RbLi2N3H6 (space group Cmcm), holes by r2SCAN+SOC -> Seebeck coefficient S at T = 900 K and doping concentration 1e+18 cm⁻³ 758 μV K⁻¹, Seebeck coefficient S at T = 900 K and doping concentration 1e+19 cm⁻³ 559 μV K⁻¹, Seebeck coefficient S at T = 900 K and doping concentration 1e+20 cm⁻³ 361 μV K⁻¹, Seebeck coefficient S at T = 900 K and doping concentration 1e+21 cm⁻³ 164 μV K⁻¹
K2B6H6 (potassium hexahydro-closo-hexaborate) (space group Fm-3m) by DFT (r2SCAN) -> electric field gradient Vzz at K 0.00 ×10²¹ V/m², electric field gradient Vzz at B -0.55 ×10²¹ V/m², η of the EFG at B 0.00, magnitude of e²qQ/h at the B site 0.542 MHz, highest-frequency B NQR line 0.271 MHz, electric field gradient Vzz at H 1.94 ×10²¹ V/m²